Formula & Symmetry & System & Functional & Remark & Result & lab value \\
\hline
Ti4Mo3 & C2/m & +3% biaxial strain in the (100) plane & DFT-HSE06 & - & calculated bandgap energy 0.00 eV & - \\
Co4Mo3 & I4/mmm & - & EAM (force field) & doubtful: it relaxed to a cell whose proportions differ from the given one's by over 8% & volume 13.4 Å^3/atom & - \\
CaMgMn2Ge2 & P4mm & - & DFT-r2SCAN & - & density 4.52 g cm⁻³; energy above the lowest-energy combination of other phases 18 meV/atom; atomization energy per atom 3.45 eV per atom; DOS(E_F) 0.17 per eV per atom & - \\
Ca3Ru4Ga4 & I-43m & - & DFT-r2SCAN & - & reflection dip wavelength λ_dip 460 nm; reflectance at the dip 36 % & - \\
SrAgIn2 & Cmcm & - & DFT-r2SCAN & - & Re(ε) at 633 nm -2.8; ε″(633 nm) 21 & - \\
Ba3Gd(BO3)3 & R-3 & - & DFT-r2SCAN & - & Curie-Weiss temperature θ_CW -0.23 K & - \\
Cs3Bi2I6Cl3 & P-3m1 & on the r2SCAN+rVV10 structure & G₀W₀@r2SCAN & - & calculated smallest direct gap 3.52 eV & optical gap 2.07 eV \\
Rb8ZrMo6O24 & C2/m & (010) surface, ending in 2 O over Rb2O2 & DFT-r2SCAN & - & E_surf 0.26 J/m2 & - \\
Y3ScS6 & R-3 & - & DFT-r2SCAN & - & B_0 72 GPa & - \\
Ba2SrCa & F-43m & - & DFT-HSE06 & - & N(E) within ~0.2 eV of E_F 1.164 states/eV per atom & - \\
Li2Mn3RhO8 & C2/m & - & r2SCAN+U & - & average Bader charge of Li 0.91 e; average Bader charge of Mn 1.94 e; average Bader charge of Rh 1.35 e; average Bader charge of O -1.12 e & - \\
rock-salt calcium telluride & Fm-3m & - & r2SCAN+rVV10 & - & ⟨V_Bader⟩(Ca) 14.8 Å^3; ⟨V_Bader⟩(Te) 49.2 Å^3 & - \\
TiV5Mn6 & Cmmm & - & DFT-r2SCAN & - & worst-axis resistivity scaling figure of merit ρ_0 × λ 13.5 ×10⁻¹⁶ Ω m²; spin polarization of the current 28 % & - \\
hexagonal Ge2Bi2Te5 & P-3m1 & - & DFT (LDA) & - & m_e* 0.09 m0 & - \\
K2Cu2HgBr6 & C2/m & - & r2SCAN+rVV10 & - & m_e* 0.42 m0 & - \\
kononovite (NaMg(SO4)F) & - & - & r2SCAN shifted to the HSE06 gap & - & refractive index n (λ → ∞) 1.53; optical dielectric constant 2.34; refractive index at 589 nm 1.54; long-wavelength birefringence 0.008; refractive-index anisotropy at 589 nm 0.008; Abbe number (ν_d) 92 & - \\
CoPd7As2 & I4/mmm & - & DFT-PBEsol & - & volume 15.3 Å^3/atom & - \\
La6Ga2Bi & Immm & - & DFT-r2SCAN & - & worst-axis resistivity scaling figure of merit ρ_0 × λ 62.9 ×10⁻¹⁶ Ω m²; spin polarization of the current 35 % & - \\
NbBr4 (niobium tetrabromide) & C2/m & at 600 K & r2SCAN+rVV10 & - & size of cubic forces relative to harmonic forces in per cent for classical thermal motion 25; four-phonon share of heat-carrying phonon scattering in per cent 28; percentage of κ_lat carried by phonon coherences 14 & - \\
SrGe0.75Zr0.25O3/Pb0.5Sr0.5TiO3 heterojunction, coherently strained to (001)-oriented Pb0.5Sr0.5TiO3 & - & - & a dielectric-dependent hybrid+SOC & this method failed a lab check: barrier for electrons & conduction band discontinuity ΔE_c (positive if higher in Pb0.5Sr0.5TiO3) -1.03 eV & - \\
Bi3Te & Pmm2 & - & r2SCAN+rVV10 & - & total magnetic moment per atom 0.00 Bohr magnetons per atom & - \\
Be2PN3 & Cmc21 & - & PET-OMAD-S (machine-learned potential) & - & Voigt–Reuss–Hill shear modulus 174.9 GPa; E_VRH 414.8 GPa; highest Γ-point phonon frequency of the simulation cell 1015 1/cm; Voigt-Reuss-Hill Poisson ratio ν_VRH 0.186; longitudinal sound velocity v_l (polycrystalline) 11.85 km s⁻¹; polycrystalline shear wave velocity 7.362 km s⁻¹ & - \\
Y3Mg3Ir2Cu & P-62m & - & DFT-r2SCAN & - & average Bader charge of Y 1.60 e; average Bader charge of Mg 1.38 e; average Bader charge of Ir -3.01 e; average Bader charge of Cu -2.93 e & - \\
La2Pd2Ag3 & C2/m & - & DFT-r2SCAN & - & stiffness matrix element C44 33.2 GPa; stiffness matrix element C55 26.7 GPa; stiffness matrix element C66 25.5 GPa; stiffness matrix element C15 -2.3 GPa; stiffness matrix element C25 7.9 GPa; stiffness matrix element C35 -3.7 GPa & - \\